With Boltzmann equation in r²SCAN, we obtain for SrPb2Ge2O7 (R-3c) (temperature: 300) a mean relative phonon linewidth at 300 K (r2SCAN) of 12.2 %.